Simulation summary

Q: What does GFN1-xTB (tight binding) give for In5P4As (R3m)?
A: The unit cell volume (hexagonal axes, 30 atoms) is 806.0 Å³ and the volume per atom is 26.87 Å³.